Simulation summary

[SevenNet-0 (machine-learned potential)] Y3TaO7 (Cmme): unit-cell volume = 582.8 Å³, number of atoms in the cell = 44
[r2SCAN+rVV10] C10H10CuN2O6P2 (P-1): unit-cell volume = 633.6 Å³, number of atoms in the cell = 62
[EAM (force field)] WPd2 (Immm): unit-cell volume = 96.53 Å³, number of formula units Z = 2
[PBEsol+D3(BJ)] simple cubic tin: unit-cell volume = 26.64 Å³, number of atoms in the cell = 1, volume per atom = 26.64 Å³